First-principles data

* a-Y2O3-SiO2 (45 mol% SiO2, balance Y2O3): r²SCAN+rVV10 (remark: a learned potential made the glass; this method failed its lab check; its conductivities tend to be low) Allen-Feldman thermal conductivity (100 K) 0.445 W/(m K), Allen-Feldman thermal conductivity (150 K) 0.598 W/(m K), Allen-Feldman thermal conductivity (200 K) 0.700 W/(m K), Allen-Feldman thermal conductivity (250 K) 0.768 W/(m K), Allen-Feldman thermal conductivity (400 K) 0.874 W/(m K), Allen-Feldman thermal conductivity (500 K) 0.907 W/(m K)
* KTaO3/La0.5Y0.5Al0.25Sc0.75O3 (substrate: PrScO3(001)): a dielectric-dependent hybrid+SOC hole barrier from the first layer into the second 0.006 eV, computed first layer's gap 3.677 eV, computed second layer's gap 6.289 eV
* CdxPb1−xTe (x = 0.879) (No. 216), random alloy: r²SCAN+rVV10 (remark: The cell didn't keep the structure that is given, since its atoms moved up to 1.0 Å from their sites and it was strained by 4%, so its values are those of a distorted form) volume 35.1 Å³ per atom
* Am (No. 194): DFT (r2SCAN) computed band gap with spin-orbit coupling 0.00 eV; vs experiment: band gap 0 eV (a metal, no gap)
* SrPd3AgAu (No. 187): DFT (r2SCAN) interband ε2 (0.5 eV) 36, interband ε2 (0.75 eV) 25, interband ε2 (1 eV) 25, interband ε2 (1.25 eV) 29, interband ε2 (1.5 eV) 24, interband ε2 (2 eV) 19
* Y3Cu2Al (No. 123): DFT (r2SCAN) field gradient Vzz (Cu) 0.24 ×10²¹ V/m², field gradient's asymmetry (Cu) 0.00, quadrupole coupling size (Cu) 1.28 MHz, highest NQR line (Cu) 0.641 MHz, field gradient Vzz (Al) -1.19 ×10²¹ V/m², field gradient's asymmetry (Al) 0.00
* SmFeSi (No. 129): DFT (r2SCAN) field gradient Vzz (Fe) -0.75 ×10²¹ V/m², field gradient's asymmetry (Fe) 0.33, field gradient Vzz (Si) 0.78 ×10²¹ V/m², field gradient's asymmetry (Si) 0.27
* V7S8 (No. 2): DFT (r2SCAN) shear modulus 65.0 GPa, Young's modulus 158 GPa, Poisson ratio 0.22, density 4.18 g/cm³, hydrostatic bulk modulus 92.4 GPa, universal anisotropy index 0.36; vs experiment: V7S8 (eliopoulosite, P3221): density 4.545 g/cm³ (single crystal, from X-ray cell and empirical formula with minor Ni, Fe, Co, Mo, X-ray density)
* La2SnSe (No. 141): r²SCAN+rVV10 elastic constant (C11) 142 GPa, elastic constant (C12) 17.7 GPa, elastic constant (C13) 16.2 GPa, elastic constant (C33) 145 GPa, elastic constant (C44) 20.1 GPa, elastic constant (C66) 23.2 GPa
* SrIr2SnSb (No. 129): DFT (r2SCAN) states at the Fermi level per eV per atom of its element (Sr 4d) 0.47, states at the Fermi level per eV per atom of its element (Ir 5d) 0.62, states at the Fermi level per eV per atom of its element (Sn 5s) 0.027, states at the Fermi level per eV per atom of its element (Sn 5p) 0.54, states at the Fermi level per eV per atom of its element (Sb 5s) 0.030, states at the Fermi level per eV per atom of its element (Sb 5p) 0.32
* amorphous Si3N2O3 on Si(001), slab 2 of 3: r²SCAN+rVV10 (remark: an idealized interface; not checked against measurements) inverse interface capacitance with relaxed ions 7.3 m²/F, added equivalent oxide thickness with relaxed ions 2.5 Å
* BaAu2Bi4 (No. 136): r²SCAN+rVV10 interband ε2 (3 eV) 17, interband ε2 (5 eV) 6.8
* In2NAs (No. 26), Va_In[0] defect (site 1 of 2), supercell of 32 atoms: DFT-PBEsol density of states within about 0.4 eV of the Fermi level 0.295 states/eV per atom
* SrCu2SiSe2Te2 (No. 5), same cell size and shape as BaCu2SiSe2Te2: PET-MAD-S 1.6 (machine-learned potential) lowest optical phonon at the zone centre (negative if imaginary) 38.67 cm⁻¹
* ThGaAl (P-6m2): DFT (r2SCAN) width of hyperbolic range 0.00 eV, mean interband ε2 from 800 to 2500 nm 40
* Eu2BN2Br (No. 166): DFT (r2SCAN) elastic constant (C11) 85.3 GPa, elastic constant (C12) 36.5 GPa, elastic constant (C13) 34.9 GPa, elastic constant (C33) 80.6 GPa, elastic constant (C44) 12.5 GPa, elastic constant (C14) 5.3 GPa
* RhNpRuO6 (No. 163): DFT (r2SCAN) electron effective mass 5.60 electron masses
* W3MoSe6Te2 (No. 44), Mo_W[0] defect (next to 6 Se), 24-atom simulation cell, with respect to the elemental phases: rSCAN (remark: doubtful: it includes the strain energy of another functional's geometry) formation energy -0.43 eV
* Pu2BrCl4 (No. 166): r²SCAN+U states at the Fermi level 1.18 per eV per atom
* BaMnP2S8 (P-3): r²SCAN shifted to the HSE06 gap refractive index at 589 nm (across c) 2.85, refractive index at 589 nm (along c) 2.90
* a-Ga0.8Sn0.12Si0.08O1.6: DFT (r2SCAN) (remark: a learned potential made the glass) static dielectric constant 11.135
* Sc5ZrN6 (No. 12): DFT (r2SCAN) states at the Fermi level per eV per atom of its element (Sc 3d) 0.20, states at the Fermi level per eV per atom of its element (Zr 4d) 0.26, states at the Fermi level per eV per atom of its element (N 2p) 0.041
* amorphous Ti56Zr35Al9 oxide: r²SCAN+rVV10 (remark: a learned potential made the glass) Cahill-Pohl minimum thermal conductivity at 300 K 1.2 W/(m K), Cahill-Pohl minimum thermal conductivity at high temperature 1.4 W/(m K), longitudinal speed of sound 6.38 km/s, transverse speed of sound 3.35 km/s
* ilmenite-type MnSnO3 (R-3): r²SCAN+U formation energy -1.98 eV per atom
* Ir6LiAl5 (No. 65): WC density of states within about 0.4 eV of the Fermi level 0.205 states/eV per atom
* AgInS2(101)/RbH(110) interface: r²SCAN+rVV10 with HSE06 band edges valence offset (film less substrate) -0.39 eV, conduction offset (film less substrate) -2.84 eV
* LaPdIn2Si (Imm2): DFT (r2SCAN) formation energy -0.63 eV per atom
* Y2TaO5 (No. 84): DFT (r2SCAN) computed least direct gap 1.63 eV
* KBePO4 (No. 33), N_O defect, 4a (0.25, 0.04, 0.23): r²SCAN with HSE06 band edges transition level above valence band (+2/+1) 0.46 eV, transition level below conduction band (+2/+1) 6.75 eV, transition level above valence band (+1/0) 1.03 eV, transition level below conduction band (+1/0) 6.17 eV, transition level above valence band (0/-1) 3.17 eV, transition level below conduction band (0/-1) 4.04 eV
* MgHg2Te3 (No. 36), holes: r²SCAN+SOC (remark: The undoped crystal's own electrons and holes change the coefficient by 10 μV/K or more up to 10¹⁸ per cm³ at 600 K and up to 10¹⁹ at 900 K, and the second set's often at heavier doping and lower temperature too. Those values, of which some even have their sign reversed, hang on the gap, and on giving electrons and holes the same relaxation time. r2SCAN usually makes a gap too narrow. HSE06 gives these bands a gap of 0.83 eV) highest power factor over relaxation time (300 K) 4.9 ×10¹⁰ W/(m K² s), highest power factor over relaxation time (600 K) 14 ×10¹⁰ W/(m K² s), highest power factor over relaxation time (900 K) 24 ×10¹⁰ W/(m K² s)
* Ba8Rh3RuO16 (No. 139): hybrid DFT (HSE06) computed band gap 0.00 eV
* KScSe2 (No. 166): DD-RSH-CAM with spin-orbit coupling computed excess of the least direct gap over the band gap by DD-RSH-CAM 0.95 eV